1. TiWN in P3m1: PET-OMat-S (machine-learned potential) elastic constant C44 92.25 GPa, Poisson's ratio (Hill average) 0.297, longitudinal speed of sound in a polycrystal 5.897 km/s, transverse speed of sound in a polycrystal 3.167 km/s, elastic Debye temperature 456.6 K
2. RuCo2Si6 in P-3m1: MACE-MPA-0 (machine-learned potential) elastic constant C44 46.84 GPa
3. ordered Sn0.5Si0.5O2 in I41/amd: PET-OMAD-S (machine-learned potential) elastic constant C44 87.09 GPa, Poisson's ratio (Hill average) 0.305, longitudinal speed of sound in a polycrystal 7.689 km/s, transverse speed of sound in a polycrystal 4.074 km/s, elastic Debye temperature 615.8 K
4. beta-brass (CuZn) in Pm-3m: PBEsol elastic constant C44 98.91 GPa, Drude plasma energy (mean over directions) 9.752 eV, resistivity times mean free path, ρλ (mean over directions) 7.030 10⁻¹⁶ Ω m², Poisson's ratio (Hill average) 0.374 [measured: C44 82.4 GPa (bcc, single crystal, ordered), Poisson's ratio 0.356 (298 K, adiabatic, Hill average of single-crystal elastic constants, ultrasonic)]
5. α-LiGaO2 in R-3m: PET-OMAD-S (machine-learned potential) elastic constant C44 44.79 GPa, Poisson's ratio (Hill average) 0.258, longitudinal speed of sound in a polycrystal 6.731 km/s, transverse speed of sound in a polycrystal 3.842 km/s, elastic Debye temperature 614.7 K [measured: LiGaO2 (orthorhombic, class 2mm, Pna21): transverse speed of sound 3.5 km/s (piezoelectrically stiffened shear mode v4D)]
6. AgCu2Sn in P-6m2: PET-OMat-S (machine-learned potential) elastic constant C44 26.50 GPa, Poisson's ratio (Hill average) 0.420
7. defect chalcopyrite CdIn2Te4: PBEsol elastic constant C44 20.27 GPa, Poisson's ratio (Hill average) 0.268, longitudinal speed of sound in a polycrystal 2.775 km/s, transverse speed of sound in a polycrystal 1.563 km/s, elastic Debye temperature 159.0 K
8. LaVBN in P4/nmm: PET-OMat-S (machine-learned potential) elastic constant C44 74.15 GPa, Poisson's ratio (Hill average) 0.272, longitudinal speed of sound in a polycrystal 6.056 km/s, transverse speed of sound in a polycrystal 3.389 km/s, elastic Debye temperature 464.1 K
9. Cu2Sb in P4/nmm: PET-OMAD-S (machine-learned potential) elastic constant C44 35.04 GPa, Poisson's ratio (Hill average) 0.340, longitudinal speed of sound in a polycrystal 4.077 km/s, transverse speed of sound in a polycrystal 2.008 km/s, elastic Debye temperature 267.6 K
10. NaCl-type CaSe: PBEsol elastic constant C44 27.06 GPa, Poisson's ratio (Hill average) 0.228, longitudinal speed of sound in a polycrystal 5.019 km/s, transverse speed of sound in a polycrystal 2.980 km/s, elastic Debye temperature 334.4 K
11. LiIrGa2 in Fm-3m: PBEsol elastic constant C44 88.92 GPa, Poisson's ratio (Hill average) 0.359
12. TiLi2Al in Fm-3m: r²SCAN elastic constant C44 78.81 GPa, Drude plasma energy (mean over directions) 3.510 eV, resistivity times mean free path, ρλ (mean over directions) 14.91 10⁻¹⁶ Ω m², Poisson's ratio (Hill average) 0.182, longitudinal speed of sound in a polycrystal 7.165 km/s, transverse speed of sound in a polycrystal 4.467 km/s
13. ordered Cd0.5Hg0.5Se in P-4m2: PET-OMAD-S (machine-learned potential) elastic constant C44 21.79 GPa, Poisson's ratio (Hill average) 0.370, longitudinal speed of sound in a polycrystal 3.195 km/s, transverse speed of sound in a polycrystal 1.452 km/s, elastic Debye temperature 159.6 K
14. TaSiC2 in P-4m2: PET-OMAD-S (machine-learned potential) elastic constant C44 75.19 GPa, Poisson's ratio (Hill average) 0.329, longitudinal speed of sound in a polycrystal 6.302 km/s, transverse speed of sound in a polycrystal 3.182 km/s, elastic Debye temperature 461.7 K
15. HgZn2S3 in I-4m2: Stillinger-Weber (force field) elastic constant C44 20.86 GPa, Poisson's ratio (Hill average) 0.370, longitudinal speed of sound in a polycrystal 4.380 km/s, transverse speed of sound in a polycrystal 1.986 km/s, elastic Debye temperature 239.9 K
16. Heusler ZrNi2In in Fm-3m: PBEsol elastic constant C44 77.67 GPa, Poisson's ratio (Hill average) 0.329, longitudinal speed of sound in a polycrystal 5.173 km/s, transverse speed of sound in a polycrystal 2.611 km/s, elastic Debye temperature 352.4 K